| formula | space group | case | method | remark | result |
|---|---|---|---|---|---|
| Cd3(AsO4)2 | P21/c, monoclinic | point defect Cd_i, in the growth environment that most promotes this defect | r2SCAN with HSE06 band edges | further charges may be stable | E_form at the VBM (q = +2) -4.74 eV; E_form at the VBM (q = +1) -1.39 eV; E_form at the VBM (q = 0) 2.08 eV |
| Zn2SnO4 | Cmmm | interstitial O, in the growth that favours it most | r2SCAN with HSE06 band edges | further charges may be stable | E_form at the VBM (q = 0) 2.94 eV; E_form at the VBM (q = -1) 5.42 eV; E_form at the VBM (q = -2) 7.46 eV |
| tetragonal Zn2TiO4 | - | point defect Vac_O, Wyckoff position 8d at (0.02, 0.26, 0.25), chemical potential limit that minimizes the defect formation energy | r2SCAN with HSE06 band edges | further charges may be stable | E_form at the VBM (q = +2) -4.19 eV; E_form at the VBM (q = +1) -1.05 eV; E_form at the VBM (q = 0) 1.42 eV |
| Sr2Ge3O8 | C2/m | V on Ge's site, site 4h at 0 0.26 0.5, in the growth that favours it most | r2SCAN with HSE06 band edges | - | E_form at the VBM (q = +1) -1.96 eV; E_form at the VBM (q = 0) 0.19 eV; E_form at the VBM (q = -1) 3.90 eV |
| CuZn2InSe4 | I-42m | F on Se's site, in the growth that favours it most | r2SCAN with HSE06 band edges | - | E_form at the VBM (q = +1) 0.63 eV; E_form at the VBM (q = 0) 1.88 eV; E_form at the VBM (q = -1) 2.89 eV |
| Ge4Se3S | P-1, triclinic | point defect N_S, in the growth environment that most promotes this defect | r2SCAN+rVV10 with HSE06 band edges | further charges may be stable | E_form at the VBM (q = +1) 2.63 eV; E_form at the VBM (q = 0) 2.32 eV; E_form at the VBM (q = -1) 2.49 eV |
| GaAlN2 | P3m1 | interstitial N, in the growth that favours it most | r2SCAN with HSE06 band edges | - | E_form at the VBM (q = +3) 3.66 eV; E_form at the VBM (q = +2) 3.33 eV; E_form at the VBM (q = +1) 3.62 eV; E_form at the VBM (q = 0) 5.58 eV; E_form at the VBM (q = -1) 8.21 eV |
| tetragonal LaOF | - | point defect O_i, in the growth environment that most promotes this defect | r2SCAN with HSE06 band edges | further charges may be stable | E_form at the VBM (q = +2) 0.20 eV; E_form at the VBM (q = +1) 1.19 eV; E_form at the VBM (q = 0) 2.14 eV |